Calculations on FeNiSb4 [P2/m] with r2SCAN (remark: metallic, and in good metals electrons carry most of the heat) yield a K/μ of 1.77, a longitudinal acoustic velocity of 4.24 km s⁻¹, a S-wave velocity VS of 2.40 km s⁻¹, a Debye velocity of 2.67 km s⁻¹, a T_Debye of 289 K and a minimum phonon thermal conductivity of 0.67 W/m·K.
Calculations on MgCu₆Al₆ [Immm, no. 71] with r2SCAN (remark: metallic, and in good metals electrons carry most of the heat) yield a K/μ of 1.99, a longitudinal acoustic velocity of 6.20 km s⁻¹, a S-wave velocity VS of 3.40 km s⁻¹, a Debye velocity of 3.79 km s⁻¹, a T_Debye of 470 K and a minimum phonon thermal conductivity of 1.3 W/m·K.
Calculations on BaCa₂Y₆O₁₂ [P-6, no. 174] with r2SCAN yield a K/μ of 1.94, a longitudinal acoustic velocity of 6.46 km s⁻¹, a S-wave velocity VS of 3.57 km s⁻¹, a Debye velocity of 3.98 km s⁻¹, a T_Debye of 486 K and a minimum phonon thermal conductivity of 1.3 W/m·K.
Calculations on CeHf₃O₈ [P1, no. 1] with r2SCAN yield a K/μ of 2.18, a longitudinal acoustic velocity of 6.00 km s⁻¹, a S-wave velocity VS of 3.20 km s⁻¹, a Debye velocity of 3.58 km s⁻¹, a T_Debye of 468 K and a minimum phonon thermal conductivity of 1.3 W/m·K.
Calculations on Ca₂MnIr₃Ga₄ [P-4m2, no. 115] with r2SCAN (remark: metallic, and in good metals electrons carry most of the heat) yield a K/μ of 3.61, a longitudinal acoustic velocity of 4.12 km s⁻¹, a S-wave velocity VS of 1.85 km s⁻¹, a Debye velocity of 2.09 km s⁻¹, a T_Debye of 236 K and a minimum phonon thermal conductivity of 0.63 W/m·K.
Calculations on C₁₆H₃₀N₄O₂S₂ [P-1, no. 2] with r2SCAN+rVV10 yield a K/μ of 2.35, a longitudinal acoustic velocity of 3.95 km s⁻¹, a S-wave velocity VS of 2.06 km s⁻¹, a Debye velocity of 2.31 km s⁻¹, a T_Debye of 337 K and a minimum phonon thermal conductivity of 1.1 W/m·K.
Calculations on Lu₂Ni₂In [Cmmm, no. 65] with r2SCAN (remark: metallic, and in good metals electrons carry most of the heat) yield a K/μ of 2.10, a longitudinal acoustic velocity of 3.84 km s⁻¹, a S-wave velocity VS of 2.07 km s⁻¹, a Debye velocity of 2.31 km s⁻¹, a T_Debye of 258 K and a minimum phonon thermal conductivity of 0.62 W/m·K.
With r2SCAN, we obtain for Rh₆CuAl₅ [Cmmm, no. 65] (remark: metallic, and in good metals electrons carry most of the heat) a K/μ of 1.92, a longitudinal acoustic velocity of 6.49 km s⁻¹, a S-wave velocity VS of 3.60 km s⁻¹, a Debye velocity of 4.01 km s⁻¹, a T_Debye of 507 K and a minimum phonon thermal conductivity of 1.4 W/m·K.
Calculations on BaZrPd2Sb2 [P-3m1] with r2SCAN+rVV10 (remark: metallic, and in good metals electrons carry most of the heat) yield a K/μ of 3.63, a longitudinal acoustic velocity of 3.69 km s⁻¹, a S-wave velocity VS of 1.66 km s⁻¹, a Debye velocity of 1.87 km s⁻¹, a T_Debye of 191 K and a minimum phonon thermal conductivity of 0.46 W/m·K.
With r2SCAN, we obtain for Sc₆InSi₂ [Immm, no. 71] (remark: metallic, and in good metals electrons carry most of the heat) a K/μ of 1.58, a longitudinal acoustic velocity of 6.18 km s⁻¹, a S-wave velocity VS of 3.62 km s⁻¹, a Debye velocity of 4.01 km s⁻¹, a T_Debye of 431 K and a minimum phonon thermal conductivity of 0.97 W/m·K.
Calculations on SrIn₂Sn₂ [R-3m, no. 166] with r2SCAN (remark: metallic, and in good metals electrons carry most of the heat) yield a K/μ of 2.92, a longitudinal acoustic velocity of 2.89 km s⁻¹, a S-wave velocity VS of 1.40 km s⁻¹, a Debye velocity of 1.58 km s⁻¹, a T_Debye of 151 K and a minimum phonon thermal conductivity of 0.33 W/m·K.
With r2SCAN, we obtain for KAg(NO₃)₂ [P2₁/c, no. 14] a K/μ of 2.48, a longitudinal acoustic velocity of 3.52 km s⁻¹, a S-wave velocity VS of 1.80 km s⁻¹, a Debye velocity of 2.02 km s⁻¹, a T_Debye of 251 K and a minimum phonon thermal conductivity of 0.69 W/m·K.
With r2SCAN, we obtain for YMgAu₂ [Fm-3m, no. 225] (remark: metallic, and in good metals electrons carry most of the heat) a K/μ of 4.49, a longitudinal acoustic velocity of 3.42 km s⁻¹, a S-wave velocity VS of 1.42 km s⁻¹, a Debye velocity of 1.60 km s⁻¹, a T_Debye of 174 K and a minimum phonon thermal conductivity of 0.46 W/m·K.
With r2SCAN, we obtain for Cu₂HgO₄ [I4₁/a, no. 88] a K/μ of 3.27, a longitudinal acoustic velocity of 4.88 km s⁻¹, a S-wave velocity VS of 2.27 km s⁻¹, a Debye velocity of 2.56 km s⁻¹, a T_Debye of 342 K and a minimum phonon thermal conductivity of 1.1 W/m·K.
Calculations on Ca₄AuIn₃ [P4/mmm, no. 123] with r2SCAN (remark: metallic, and in good metals electrons carry most of the heat) yield a K/μ of 1.90, a longitudinal acoustic velocity of 3.63 km s⁻¹, a S-wave velocity VS of 2.02 km s⁻¹, a Debye velocity of 2.25 km s⁻¹, a T_Debye of 223 K and a minimum phonon thermal conductivity of 0.47 W/m·K.
Calculations on Sc₁₂C₅S [C2/m, no. 12] with r2SCAN (remark: metallic, and in good metals electrons carry most of the heat) yield a K/μ of 2.01, a longitudinal acoustic velocity of 6.58 km s⁻¹, a S-wave velocity VS of 3.60 km s⁻¹, a Debye velocity of 4.02 km s⁻¹, a T_Debye of 454 K and a minimum phonon thermal conductivity of 1.1 W/m·K.
With r2SCAN, we obtain for Pd₄ZnIn₃ [P4/mmm, no. 123] (remark: metallic, and in good metals electrons carry most of the heat) a K/μ of 4.09, a longitudinal acoustic velocity of 4.20 km s⁻¹, a S-wave velocity VS of 1.80 km s⁻¹, a Debye velocity of 2.04 km s⁻¹, a T_Debye of 238 K and a minimum phonon thermal conductivity of 0.67 W/m·K.
With r2SCAN, we obtain for TiTa₂Rh [P4mm, no. 99] (remark: metallic, and in good metals electrons carry most of the heat) a K/μ of 3.17, a longitudinal acoustic velocity of 4.71 km s⁻¹, a S-wave velocity VS of 2.22 km s⁻¹, a Debye velocity of 2.50 km s⁻¹, a T_Debye of 292 K and a minimum phonon thermal conductivity of 0.79 W/m·K.
Calculations on Ba2ZnReO6 [Fm-3m] with r2SCAN yield a K/μ of 2.67, a longitudinal acoustic velocity of 5.30 km s⁻¹, a S-wave velocity VS of 2.65 km s⁻¹, a Debye velocity of 2.97 km s⁻¹, a T_Debye of 373 K and a minimum phonon thermal conductivity of 1.1 W/m·K.
Calculations on TiCrCo₂ [P4/mmm, no. 123] with r2SCAN (remark: metallic, and in good metals electrons carry most of the heat) yield a K/μ of 1.72, a longitudinal acoustic velocity of 6.66 km s⁻¹, a S-wave velocity VS of 3.81 km s⁻¹, a Debye velocity of 4.24 km s⁻¹, a T_Debye of 545 K and a minimum phonon thermal conductivity of 1.5 W/m·K.
With r2SCAN, we obtain for Ag₂Au₂Zn₇ [C2/m, no. 12] (remark: metallic, and in good metals electrons carry most of the heat) a K/μ of 3.83, a longitudinal acoustic velocity of 3.80 km s⁻¹, a S-wave velocity VS of 1.67 km s⁻¹, a Debye velocity of 1.89 km s⁻¹, a T_Debye of 227 K and a minimum phonon thermal conductivity of 0.65 W/m·K.
Calculations on Ag₂Cr₂RhS₆ [C2/m, no. 12] with r2SCAN (remark: metallic, and in good metals electrons carry most of the heat) yield a K/μ of 3.80, a longitudinal acoustic velocity of 4.14 km s⁻¹, a S-wave velocity VS of 1.83 km s⁻¹, a Debye velocity of 2.06 km s⁻¹, a T_Debye of 226 K and a minimum phonon thermal conductivity of 0.59 W/m·K.
With r2SCAN, we obtain for VCrC [Fdd2, no. 43] (remark: metallic, and in good metals electrons carry most of the heat) a K/μ of 1.37, a longitudinal acoustic velocity of 7.74 km s⁻¹, a S-wave velocity VS of 4.71 km s⁻¹, a Debye velocity of 5.20 km s⁻¹, a T_Debye of 710 K and a minimum phonon thermal conductivity of 2.0 W/m·K.
With r2SCAN, we obtain for Ba₂N₂F [C2/c, no. 15] (remark: metallic, and in good metals electrons carry most of the heat) a K/μ of 2.08, a longitudinal acoustic velocity of 3.63 km s⁻¹, a S-wave velocity VS of 1.96 km s⁻¹, a Debye velocity of 2.19 km s⁻¹, a T_Debye of 241 K and a minimum phonon thermal conductivity of 0.57 W/m·K.
With r2SCAN, we obtain for CaGaSi [P-6m2, no. 187] (remark: metallic, and in good metals electrons carry most of the heat) a K/μ of 1.39, a longitudinal acoustic velocity of 5.92 km s⁻¹, a S-wave velocity VS of 3.59 km s⁻¹, a Debye velocity of 3.97 km s⁻¹, a T_Debye of 425 K and a minimum phonon thermal conductivity of 0.95 W/m·K.
With r2SCAN, we obtain for ScCo3Si7 [R-3c] (remark: metallic, and in good metals electrons carry most of the heat) a K/μ of 1.37, a longitudinal acoustic velocity of 8.31 km s⁻¹, a S-wave velocity VS of 5.05 km s⁻¹, a Debye velocity of 5.58 km s⁻¹, a T_Debye of 712 K and a minimum phonon thermal conductivity of 1.9 W/m·K.
With r2SCAN, we obtain for SrHg2Sn2 [C2/m] (remark: metallic, and in good metals electrons carry most of the heat) a K/μ of 2.04, a longitudinal acoustic velocity of 2.90 km s⁻¹, a S-wave velocity VS of 1.58 km s⁻¹, a Debye velocity of 1.76 km s⁻¹, a T_Debye of 172 K and a minimum phonon thermal conductivity of 0.36 W/m·K.
With r2SCAN, we obtain for YNi₂Al₅ [Immm, no. 71] (remark: metallic, and in good metals electrons carry most of the heat) a K/μ of 1.61, a longitudinal acoustic velocity of 6.76 km s⁻¹, a S-wave velocity VS of 3.94 km s⁻¹, a Debye velocity of 4.37 km s⁻¹, a T_Debye of 515 K and a minimum phonon thermal conductivity of 1.3 W/m·K.
With r2SCAN, we obtain for Sr₂(CN₂)F₂ [P-3m1, no. 164] a K/μ of 4.87, a longitudinal acoustic velocity of 4.89 km s⁻¹, a S-wave velocity VS of 1.96 km s⁻¹, a Debye velocity of 2.22 km s⁻¹, a T_Debye of 258 K and a minimum phonon thermal conductivity of 0.75 W/m·K.
With r2SCAN, we obtain for Y₄Zn₃Sn [R-3m, no. 166] (remark: metallic, and in good metals electrons carry most of the heat) a K/μ of 1.78, a longitudinal acoustic velocity of 4.42 km s⁻¹, a S-wave velocity VS of 2.50 km s⁻¹, a Debye velocity of 2.78 km s⁻¹, a T_Debye of 289 K and a minimum phonon thermal conductivity of 0.64 W/m·K.
Calculations on MgSc2HfS6 [R3] with r2SCAN yield a K/μ of 2.22, a longitudinal acoustic velocity of 5.93 km s⁻¹, a S-wave velocity VS of 3.14 km s⁻¹, a Debye velocity of 3.51 km s⁻¹, a T_Debye of 379 K and a minimum phonon thermal conductivity of 0.89 W/m·K.
With r2SCAN, we obtain for HoCuS₂ [Pnma, no. 62] a K/μ of 2.36, a longitudinal acoustic velocity of 4.58 km s⁻¹, a S-wave velocity VS of 2.38 km s⁻¹, a Debye velocity of 2.67 km s⁻¹, a T_Debye of 291 K and a minimum phonon thermal conductivity of 0.70 W/m·K.